Y6PdCu5 in No. 65
functional: r2SCAN meta-GGA
reflectance (450 nm): 32 %
reflectance (550 nm): 41 %
reflectance (633 nm): 47 %
reflectance (650 nm): 51 %

CeEuCo4Si4 in No. 123
functional: r2SCAN meta-GGA
reflectance (450 nm): 36 %
reflectance (550 nm): 47 %
reflectance (633 nm): 50 %
reflectance (650 nm): 51 %

Sc4BiPTe2 in No. 10
functional: r2SCAN meta-GGA
reflectance (450 nm): 35 %
reflectance (550 nm): 33 %
reflectance (633 nm): 36 %
reflectance (650 nm): 36 %

SrIr5Zn7 in No. 44
functional: r2SCAN meta-GGA
reflectance (450 nm): 53 %
reflectance (550 nm): 57 %
reflectance (633 nm): 57 %
reflectance (650 nm): 56 %

HfRhPdZn in F-43m
functional: r2SCAN meta-GGA
reflectance (450 nm): 42 %
reflectance (550 nm): 33 %
reflectance (633 nm): 46 %
reflectance (650 nm): 49 %

Sr2NiRh3Sb4 in No. 115
functional: r2SCAN meta-GGA
reflectance (450 nm): 36 %
reflectance (550 nm): 46 %
reflectance (633 nm): 50 %
reflectance (650 nm): 52 %

Zr6RhPt in No. 139
functional: r2SCAN meta-GGA
reflectance (450 nm): 55 %
reflectance (550 nm): 63 %
reflectance (633 nm): 67 %
reflectance (650 nm): 67 %

Nb2CrB2 in No. 127
functional: r2SCAN meta-GGA
reflectance (450 nm): 51 %
reflectance (550 nm): 55 %
reflectance (633 nm): 55 %
reflectance (650 nm): 55 %

ScCu6Al6 in Immm
functional: r2SCAN meta-GGA
reflectance (450 nm): 55 %
reflectance (550 nm): 56 %
reflectance (633 nm): 59 %
reflectance (650 nm): 59 %

Cu4AgAu5 in No. 123
functional: r2SCAN meta-GGA
reflectance (450 nm): 51 %
reflectance (550 nm): 63 %
reflectance (633 nm): 74 %
reflectance (650 nm): 78 %

MgFeRuP2 in No. 119
functional: r2SCAN meta-GGA
reflectance (450 nm): 39 %
reflectance (550 nm): 42 %
reflectance (633 nm): 45 %
reflectance (650 nm): 46 %

Ba2Ni4InSn in No. 164
functional: r2SCAN meta-GGA
reflectance (450 nm): 49 %
reflectance (550 nm): 51 %
reflectance (633 nm): 47 %
reflectance (650 nm): 46 %

MgW2Ir3 in No. 123
functional: r2SCAN meta-GGA
reflectance (450 nm): 59 %
reflectance (550 nm): 59 %
reflectance (633 nm): 56 %
reflectance (650 nm): 56 %

Mg4PdSb in No. 15
functional: r2SCAN meta-GGA
reflectance (450 nm): 61 %
reflectance (550 nm): 60 %
reflectance (633 nm): 62 %
reflectance (650 nm): 62 %

Y4Te3 in I-43d
functional: r2SCAN+rVV10
reflectance (450 nm): 41 %
reflectance (550 nm): 50 %
reflectance (633 nm): 54 %
reflectance (650 nm): 54 %

CaScPd2 in No. 123
functional: r2SCAN meta-GGA
reflectance (450 nm): 40 %
reflectance (550 nm): 50 %
reflectance (633 nm): 65 %
reflectance (650 nm): 68 %

Cu6Au5Ge in No. 71
functional: r2SCAN meta-GGA
reflectance (450 nm): 58 %
reflectance (550 nm): 67 %
reflectance (633 nm): 76 %
reflectance (650 nm): 77 %

MnAuZn2 in Fm-3m
functional: r2SCAN meta-GGA
reflectance (450 nm): 37 %
reflectance (550 nm): 39 %
reflectance (633 nm): 65 %
reflectance (650 nm): 67 %

PdGe2 in No. 58
functional: r2SCAN meta-GGA
reflectance (450 nm): 57 %
reflectance (550 nm): 54 %
reflectance (633 nm): 49 %
reflectance (650 nm): 49 %

Zr3PtC in No. 74
functional: r2SCAN meta-GGA
reflectance (450 nm): 41 %
reflectance (550 nm): 44 %
reflectance (633 nm): 48 %
reflectance (650 nm): 48 %

Hf3Cu4Ga4 in Immm
functional: r2SCAN meta-GGA
reflectance (450 nm): 48 %
reflectance (550 nm): 51 %
reflectance (633 nm): 51 %
reflectance (650 nm): 51 %

Li5ScSn6 in P2/m
functional: r2SCAN meta-GGA
reflectance (450 nm): 65 %
reflectance (550 nm): 68 %
reflectance (633 nm): 69 %
reflectance (650 nm): 70 %

Li5Pd6Ge in No. 65
functional: r2SCAN meta-GGA
reflectance (450 nm): 57 %
reflectance (550 nm): 62 %
reflectance (633 nm): 64 %
reflectance (650 nm): 66 %

La3Zn3Si2 in No. 63
functional: r2SCAN meta-GGA
reflectance (450 nm): 47 %
reflectance (550 nm): 48 %
reflectance (633 nm): 50 %
reflectance (650 nm): 50 %